Formula & Symmetry & Functional & Result \\
\hline
TaRu2In & Fm-3m & PBEsol+DMFT & Sommerfeld coefficient 0.812 mJ/(mol K²) \\
Pt$_2$RuV & P4/mmm, tetragonal & PBEsol+DMFT & Sommerfeld coefficient 14.540 mJ/(mol K²) \\
Zn$_3$Ag$_6$Sr$_2$ & R$\bar{3}$c, rhombohedral & r2SCAN & energy above the convex hull 0.0 meV/atom; cohesive energy E$_c$ 2.52 eV/atom; DOS at E$_F$ 0.41 per eV per atom; γ$_{bare}$ 10.6 mJ/(mol K²); mass density 7.37 g/cm³ \\
Mg8Rh4B & Fd-3m & r2SCAN & energy above the convex hull 0.0 meV/atom; cohesive energy E$_c$ 3.65 eV/atom; DOS at E$_F$ 0.41 per eV per atom; γ$_{bare}$ 12.5 mJ/(mol K²); mass density 4.57 g/cm³ \\